- non-crystalline AlN (atomic ratio Al:N = 50:50), nitrogen self-interstitial, mean across sites: HSE06 hybrid DFT (remark: this method missed its lab check in oxides; a learned potential made the glass) vertical CTL (+1 → 0) vs. VBM 2.31 eV, unrelaxed charge transition level, energy below E_CBM, +1 → 0 in the +1 geometry 1.25 eV, vertical CTL (0 → -1) vs. VBM 3.04 eV, unrelaxed charge transition level, energy below E_CBM, 0 → -1 in the 0 geometry 0.50 eV, vertical CTL (-3 → -2) vs. VBM 1.26 eV, unrelaxed charge transition level, energy below E_CBM, -3 → -2 in the -3 geometry 2.28 eV
- amorphous ZnSnO3, interstitial O, mean over sites: HSE06 hybrid DFT (remark: this method missed its lab check; a learned potential made the glass; often inside a band) vertical CTL (+1 → 0) vs. VBM 3.04 eV, unrelaxed charge transition level, energy below E_CBM, +1 → 0 in the +1 geometry -0.54 eV, vertical CTL (-1 → -2) vs. VBM 3.03 eV, unrelaxed charge transition level, energy below E_CBM, -1 → -2 in the -1 geometry -0.52 eV
- non-crystalline AlHfO (atomic ratio Al:Hf:O = 25:12.5:62.5), oxygen self-interstitial, mean across sites: HSE06 hybrid DFT (remark: this method missed its lab check; a learned potential made the glass) vertical CTL (-1 → -2) vs. VBM 3.94 eV, unrelaxed charge transition level, energy below E_CBM, -1 → -2 in the -1 geometry 1.79 eV
- amorphous GeO2, Ru on Ge's site, mean over sites: HSE06 hybrid DFT (remark: this method missed its lab check; a learned potential made the glass) vertical CTL (-1 → 0) vs. VBM 2.99 eV, unrelaxed charge transition level, energy below E_CBM, -1 → 0 in the -1 geometry 2.23 eV, vertical CTL (-2 → -1) vs. VBM 4.23 eV, unrelaxed charge transition level, energy below E_CBM, -2 → -1 in the -2 geometry 0.99 eV
- non-crystalline SiO (atomic ratio Si:O = 33.3:66.7), osmium dopant on a silicon site, mean across sites: HSE06 hybrid DFT (remark: this method missed its lab check; a learned potential made the glass; HSE06 spreads holes too much in silica) vertical CTL (+2 → +1) vs. VBM 1.93 eV, unrelaxed charge transition level, energy below E_CBM, +2 → +1 in the +2 geometry 5.56 eV, vertical CTL (+1 → 0) vs. VBM 3.90 eV, unrelaxed charge transition level, energy below E_CBM, +1 → 0 in the +1 geometry 3.59 eV, vertical CTL (0 → +1) vs. VBM 1.45 eV, unrelaxed charge transition level, energy below E_CBM, 0 → +1 in the 0 geometry 6.04 eV
- non-crystalline HfO (atomic ratio Hf:O = 33.3:66.7), oxygen vacancy, mean across sites: HSE06 hybrid DFT (remark: this method missed its lab check; a learned potential made the glass) vertical CTL (-1 → 0) vs. VBM 3.99 eV, unrelaxed charge transition level, energy below E_CBM, -1 → 0 in the -1 geometry 1.64 eV, vertical CTL (-2 → -1) vs. VBM 4.12 eV, unrelaxed charge transition level, energy below E_CBM, -2 → -1 in the -2 geometry 1.51 eV
- non-crystalline Si3N4, nickel interstitial, mean across sites: HSE06 hybrid DFT (remark: this method missed its lab check in oxides; a learned potential made the glass) vertical CTL (+2 → +1) vs. VBM 1.82 eV, unrelaxed charge transition level, energy below E_CBM, +2 → +1 in the +2 geometry 2.39 eV, vertical CTL (+1 → +2) vs. VBM 0.20 eV, unrelaxed charge transition level, energy below E_CBM, +1 → +2 in the +1 geometry 4.03 eV, vertical CTL (0 → +1) vs. VBM 0.67 eV, unrelaxed charge transition level, energy below E_CBM, 0 → +1 in the 0 geometry 3.54 eV
- non-crystalline SiNO (atomic ratio Si:N:O = 36.4:18.2:45.5), hafnium dopant on a silicon site, mean across sites: HSE06 hybrid DFT (remark: this method missed its lab check in oxides; a learned potential made the glass; HSE06 spreads holes too much in silica; only 1 of 6 sites gave a value) vertical CTL (+1 → 0) vs. VBM 1.04 eV, unrelaxed charge transition level, energy below E_CBM, +1 → 0 in the +1 geometry 4.29 eV
- non-crystalline TiO (atomic ratio Ti:O = 33.3:66.7), carbon dopant on an oxygen site, mean across sites: HSE06 hybrid DFT (remark: this method missed its lab check; a learned potential made the glass) vertical CTL (+1 → +2) vs. VBM 2.05 eV, unrelaxed charge transition level, energy below E_CBM, +1 → +2 in the +1 geometry 2.20 eV, vertical CTL (+1 → 0) vs. VBM 3.95 eV, unrelaxed charge transition level, energy below E_CBM, +1 → 0 in the +1 geometry 0.29 eV, vertical CTL (0 → +1) vs. VBM 2.12 eV, unrelaxed charge transition level, energy below E_CBM, 0 → +1 in the 0 geometry 2.12 eV
- amorphous MgAl2O4, Nb on Al's site, mean over sites: HSE06 hybrid DFT (remark: this method missed its lab check; a learned potential made the glass) vertical CTL (+2 → +1) vs. VBM 4.50 eV, unrelaxed charge transition level, energy below E_CBM, +2 → +1 in the +2 geometry 0.67 eV, vertical CTL (+1 → +2) vs. VBM 1.56 eV, unrelaxed charge transition level, energy below E_CBM, +1 → +2 in the +1 geometry 3.61 eV, vertical CTL (0 → +1) vs. VBM 2.30 eV, unrelaxed charge transition level, energy below E_CBM, 0 → +1 in the 0 geometry 2.87 eV